Computed values

Task: estimate the r2SCAN+rVV10 result for RaPt2P [P4/nmm].
Answer: formation energy from the elements -0.89 eV atom⁻¹

Task: estimate the r2SCAN result for Y2GaAs [Pmmn].
Answer: formation energy from the elements -1.28 eV atom⁻¹